First-principles data

Task: estimate the AM05 result for CoNi6Sb (No. 123) (+1% equibiaxial strain in (110)).
Answer: magnetic moment 0.5 μ_B/atom

Task: estimate the r2SCAN meta-GGA result for LiSiB6 (Cmce).
Answer: αe 0.514, electron polaron binding energy 19 meV, polaron-renormalized electron effective mass 0.61 m0, hole Fröhlich parameter αh 0.814, hole-polaron binding energy Eb 31 meV and hole polaron effective mass 1.6 m0

Q: What does r2SCAN meta-GGA give for Mg8Rh2Ir (No. 12)?
A: The real relative permittivity (n² − k²) at 633 nm is -4.9 and the ε″(633 nm) is 15.

Q: What does r²SCAN+rVV10 give for boron monosulfide (BS) (No. 160)?
A: The effective mass of electrons in the (001) plane is 0.30 m0 and the me*[001] is 2.6 m0.

Q: What does r2SCAN meta-GGA give for HoTi2Al (P-1) (no spin)?
A: The crystal density is 5.87 g/cm³ and the total density of states (TDOS) at EF is 1.132 per eV per atom.

Task: estimate the r2SCAN meta-GGA result for orthorhombic CsCu5S3.
Answer: distance to the convex hull 11 meV per atom, cohesive energy per atom 3.70 eV/atom and crystal density 5.39 g/cm³

Q: What does HSE06 hybrid DFT give for C6H18Cl2N18O4Zn (No. 143)?
A: The calculated Eg is 5.9 eV.

Task: estimate the r2SCAN meta-GGA result for Ni2ZrGe (P63/mmc).
Answer: area of the smallest commensurate cell on diamond(001) with at most 2% strain 63 Å² and lattice-mismatch strain for the best simple fit to a diamond(001) substrate 12.1 %